formula	theory	remark	refractive index (1550 nm)
amorphous GeSbTeSe (atomic ratio Ge:Sb:Te:Se = 48:5:18:29)	r2SCAN with HSE06's shift	a learned potential made the glass	4.239
amorphous Si18Se74Te8	r2SCAN with HSE06's shift	a learned potential made the glass	2.505